First-principles data

- beta-LiAl (Fd-3m): r2SCAN density of electronic states g(E) within roughly 0.2 eV on either side of the Fermi level 0.133 states/eV per atom
- sodium lithium gallium fluoride Na2LiGaF6 (R3): r2SCAN (remark: without LO-TO splitting) highest Γ-point phonon frequency 556 1/cm
- intermetallic Na3Pb5 (I4_122): r2SCAN V/N 28.8 Å³ per atom
- B2 MgAg: PBE density of electronic states g(E) within roughly 0.2 eV on either side of the Fermi level 0.288 states/eV per atom, average Fermi velocity 12.63 10⁵ m/s, intraband plasma frequency ω_p (isotropic average) 8.416 eV, ⟨ρλ⟩ (orientational average) 9.240 10⁻¹⁶ Ω m²
- tungsten phosphide WP (P-6m2), (11-20) face, 6.4 Å film: PBEsol electron work function 4.67 eV
- YRhIn (P-62m): r2SCAN ρ 8.04 g/cc, E_coh 4.82 eV per atom, N(E_F) 0.59 per eV per atom
- intermetallic BaHg3Tl (I4mm): r2SCAN formation energy -0.37 eV per atom
- BeSTe4 (I-4): MACE-MPA-0 (machine-learned potential) lowest optical phonon frequency at Γ (imaginary shown as negative) -66.35 1/cm